Simulation summary

Mn3ZnS2Te2 (space group Pm) / r²SCAN / unit cell volume (Z = 1) 202.8 Å³
hcp silver / vdW-DF-C09 / unit cell volume (2 atoms) 33.43 Å³ / volume per atom 16.72 Å³
delta-gallium selenide (space group P6_3mc) / PBE+D3(BJ) / unit cell volume (Z = 8) 393.6 Å³
Cs2CdGe3Se8 (space group P212121) / LDA / unit cell volume (56 atoms) 1597 Å³ / volume per atom 28.52 Å³
rock-salt MgSe (space group Fm-3m) / GGA-PBEsol / unit cell volume 161.7 Å³ / number of atoms in the cell 8 / volume per atom 20.21 Å³
CuO (space group Fm-3m) / PET-OMat-S (machine-learned potential) / unit cell volume (Z = 4) 76.44 Å³
PtSTe (space group F-43m) / SevenNet-0 (machine-learned potential) / unit cell volume 1175 Å³ / number of atoms in the cell 48
AlSc7O12 (space group R-3) / HSE / unit cell volume (hexagonal axes, Z = 3) 683.4 Å³
AlCrO3 (space group R-3) / r²SCAN / unit cell volume (hexagonal axes, 30 atoms) 272.4 Å³
Sn2Mn3VC2 (space group P3m1) / GGA-PBEsol / unit cell volume (Z = 1) 99.63 Å³
Si4Ge3C (space group P-43m) / GGA-PBE / unit cell volume (8 atoms) 147.6 Å³ / volume per atom 18.44 Å³
barium dimolybdate (BaMo2O7) (space group P-1) / r²SCAN / unit cell volume 309.4 Å³ / number of atoms in the cell 20